First-principles data

## RbO2 in C2/c
r²SCAN results
volume of the conventional unit cell: 226.2 Å³
number of atoms in the cell: 12

## MgO in Fm-3m
WC results
conventional cell volume: 75.09 Å³
number of atoms in the cell: 8

## 1T-SnSSe
MACE-MPA-0+D3(BJ) (machine-learned potential) results
unit cell volume: 71.98 Å³
number of formula units Z: 1

## tetragonal ScAlN₂ in P-4m2, tetragonal
GGA-PBE results
unit cell volume: 50.36 Å³
number of formula units Z: 1

## 3R-niobium disulfide
HSE06+D3(BJ) results
unit-cell volume (hexagonal axes, 9 atoms): 162.8 Å³

## tetragonal LaCuSb₂ in P4/nmm, tetragonal
r²SCAN results
unit cell volume (Z = 2): 211.3 Å³

## CaRu3B2 in P6/mmm
r²SCAN results
cell volume V (6 atoms): 79.14 Å³

## monoclinic SrY₃Pd₄ in Cm, monoclinic
PET-MAD-S 1.6 (machine-learned potential) results
unit cell volume: 373.7 Å³
number of atoms in the cell: 16

## hexagonal Mg₂Cu in P6₃/mmc, hexagonal
r2SCAN+rVV10 results
unit-cell volume (Z = 2): 103.4 Å³

## orthorhombic Cs₃Hg₄ in Immm, orthorhombic
r2SCAN+rVV10 results
conventional cell volume (14 atoms): 609.7 Å³

## tetragonal MgLiBi in P4/nmm, tetragonal
PET-OMat-S (machine-learned potential) results
volume of the conventional unit cell: 140.9 Å³
number of atoms in the cell: 6

## L10 FeNi in P4/mmm
GGA-PBEsol results
volume of the unit cell: 21.51 Å³
number of formula units Z: 1

## tetragonal RbCuWO₄ in I-4, tetragonal
AM05 results
unit cell volume: 273.5 Å³
number of atoms in the cell: 14

## CdCN2 in R-3m
r²SCAN results
unit cell volume (hexagonal axes, Z = 3): 159.7 Å³

## cubic Lu₃GaC in Pm-3m, cubic
PBEsol+U results
unit cell volume (5 atoms): 101.0 Å³
volume per atom: 20.20 Å³

## V2Fe5 in I4/mmm
MACE-MPA-0 (machine-learned potential) results
volume of the conventional unit cell: 169.4 Å³
number of atoms in the cell: 14